First-principles data

r2SCAN run on CuAlSeS (Cc) finished: rms displacement along one axis at 298 K (Cu) = 0.124 Å, rms displacement along one axis at 298 K (Al) = 0.092 Å, rms displacement along one axis at 298 K (Se) = 0.090 Å, rms displacement along one axis at 298 K (S) = 0.091 Å
r2SCAN run on Pd8In2Se (P4/mmm) finished: rms displacement along one axis at 298 K (Pd) = 0.084 Å, rms displacement along one axis at 298 K (In) = 0.081 Å, rms displacement along one axis at 298 K (Se) = 0.080 Å
r2SCAN run on cubic Mn2VGa (No. 225) finished: rms displacement along one axis at 298 K (Mn) = 0.081 Å, rms displacement along one axis at 298 K (V) = 0.073 Å, rms displacement along one axis at 298 K (Ga) = 0.082 Å
r2SCAN run on rhombohedral Sr2BN2Br (No. 166) finished: rms displacement along one axis at 298 K (Sr) = 0.107 Å, rms displacement along one axis at 298 K (B) = 0.103 Å, rms displacement along one axis at 298 K (N) = 0.114 Å, rms displacement along one axis at 298 K (Br) = 0.123 Å
r2SCAN+U run on monoclinic NaCoPO4 (No. 14) finished: rms displacement along one axis at 298 K (Na) = 0.130 Å, rms displacement along one axis at 298 K (Co) = 0.103 Å, rms displacement along one axis at 298 K (P) = 0.094 Å, rms displacement along one axis at 298 K (O) = 0.128 Å
r2SCAN+U run on rhombohedral NiMnF6 (No. 148) finished: rms displacement along one axis at 298 K (Ni) = 0.079 Å, rms displacement along one axis at 298 K (Mn) = 0.072 Å, rms displacement along one axis at 298 K (F) = 0.102 Å
r2SCAN run on orthorhombic Al3O3N (No. 62) finished: rms displacement along one axis at 298 K (Al) = 0.055 Å, rms displacement along one axis at 298 K (O) = 0.059 Å, rms displacement along one axis at 298 K (N) = 0.056 Å
r2SCAN+rVV10 run on Ba2ZnSbN (P21/m) finished: rms displacement along one axis at 298 K (Ba) = 0.103 Å, rms displacement along one axis at 298 K (Zn) = 0.103 Å, rms displacement along one axis at 298 K (Sb) = 0.100 Å, rms displacement along one axis at 298 K (N) = 0.117 Å